DFT (PBE) predicts that Hg2CrMoF6 (space group I4/mmm, #139) has a cell volume of 564.8 Å³, a number of formula units Z of 2 and a volume per atom of 28.24 Å³.
DFT (PBE) gives PbZrF6 (space group Ama2, #40) a cell volume (32 atoms) of 829.4 Å³ and a volume per atom of 25.92 Å³.
DFT (r2SCAN) gives TlZn2AuO4 (space group R-3m) a volume of the conventional unit cell (hexagonal axes) of 331.4 Å³ and a number of atoms in the cell of 24.
MS0 gives Cs3TeO3F3 (space group R3) a unit cell volume (hexagonal axes, Z = 3) of 660.5 Å³ and a volume per atom of 22.02 Å³.
DFT (PBEsol) gives Ca2Nb4Ir3Pt (space group Amm2, #38) a volume of the unit cell of 407.6 Å³ and a number of formula units Z of 2.
hybrid DFT (HSE06) predicts that Rb2Pt(CN)4 (space group Imma, #74) has a cell volume V of 974.6 Å³ and a number of atoms in the cell of 44.
DFT (r2SCAN) predicts that Ga7WSi8O28 (space group P1, #1) has a unit cell volume (Z = 1) of 483.1 Å³ and a volume per atom of 10.98 Å³.
DFT (PBEsol) gives In3GaS2Se4 (space group P1, #1) a conventional cell volume of 266.3 Å³ and a number of atoms in the cell of 10.
MACE-MPA-0 (machine-learned potential) predicts that InGaAlSb2As (space group Cc, #9) has a unit cell volume of 704.8 Å³ and a number of formula units Z of 4.
DFT (r2SCAN) gives NaLiAs2S4 (space group P1, #1) a cell volume V (8 atoms) of 175.0 Å³.
hybrid DFT (HSE06) gives CsAgSnCl6 (space group P312, #149) a volume of the unit cell of 318.2 Å³ and a number of formula units Z of 1.
MACE-MPA-0 (machine-learned potential) predicts that Li4OS (space group P-43m) has a unit cell volume (Z = 1) of 108.5 Å³.